First-principles data

According to DFT-r2SCAN, L12 YbTl3 has a plasma frequency ωp of 6.94 eV, a √⟨v_F²⟩ of 8.96 ×10⁵ m/s and a ρλ of 9.39 ×10⁻¹⁶ Ω m².

At the DFT-r2SCAN level, MnFeB3 (Cmcm) shows a plasma frequency ωp of 2.63 eV, a √⟨v_F²⟩ of 2.91 ×10⁵ m/s, a ρλ of 21.8 ×10⁻¹⁶ Ω m², a smallest principal plasma frequency of 1.95 eV, a largest principal plasma frequency of 3.12 eV and an electrical resistivity times electron mean free path (ρ·λ) for transport along the best axis of 16.2 ×10⁻¹⁶ Ω m².

According to DFT-r2SCAN, Ta2Cr3Ge (P63/mmc) has a plasma frequency ωp of 2.65 eV, a √⟨v_F²⟩ of 3.48 ×10⁵ m/s, a ρλ of 25.8 ×10⁻¹⁶ Ω m², a smallest principal plasma frequency of 2.56 eV, a largest principal plasma frequency of 2.69 eV and an electrical resistivity times electron mean free path (ρ·λ) for transport along the best axis of 25.7 ×10⁻¹⁶ Ω m².

At the DFT-r2SCAN level, RhSnRuO6 (P42nm) shows a plasma frequency ωp of 0.77 eV, a √⟨v_F²⟩ of 1.07 ×10⁵ m/s, a ρλ of 93.3 ×10⁻¹⁶ Ω m², a smallest principal plasma frequency of 0.72 eV, a largest principal plasma frequency of 0.87 eV and an electrical resistivity times electron mean free path (ρ·λ) for transport along the best axis of 77.5 ×10⁻¹⁶ Ω m².

At the DFT-r2SCAN level, PrRe2 (P63/mmc) shows a plasma frequency ωp of 3.50 eV, a √⟨v_F²⟩ of 3.47 ×10⁵ m/s, a ρλ of 16.2 ×10⁻¹⁶ Ω m², a smallest principal plasma frequency of 3.28 eV, a largest principal plasma frequency of 3.61 eV and an electrical resistivity times electron mean free path (ρ·λ) for transport along the best axis of 15.3 ×10⁻¹⁶ Ω m².

At the DFT-r2SCAN level, Zr2PdPtGa2 (P-6m2) shows a plasma frequency ωp of 3.56 eV, a √⟨v_F²⟩ of 4.58 ×10⁵ m/s, a ρλ of 19.6 ×10⁻¹⁶ Ω m², a smallest principal plasma frequency of 3.53 eV, a largest principal plasma frequency of 3.62 eV and an electrical resistivity times electron mean free path (ρ·λ) for transport along the best axis of 16.1 ×10⁻¹⁶ Ω m².

According to DFT-r2SCAN, Ba2Pd3Ga4Ge (P-4m2) has a plasma frequency ωp of 3.81 eV, a √⟨v_F²⟩ of 4.71 ×10⁵ m/s, a ρλ of 17.3 ×10⁻¹⁶ Ω m², a smallest principal plasma frequency of 1.88 eV, a largest principal plasma frequency of 4.47 eV and an electrical resistivity times electron mean free path (ρ·λ) for transport along the best axis of 12.7 ×10⁻¹⁶ Ω m².

According to DFT-r2SCAN, RhCuZn4 (Cmcm) has a plasma frequency ωp of 5.57 eV, a √⟨v_F²⟩ of 6.66 ×10⁵ m/s, a ρλ of 11.1 ×10⁻¹⁶ Ω m², a smallest principal plasma frequency of 5.11 eV, a largest principal plasma frequency of 6.10 eV and an electrical resistivity times electron mean free path (ρ·λ) for transport along the best axis of 9.37 ×10⁻¹⁶ Ω m².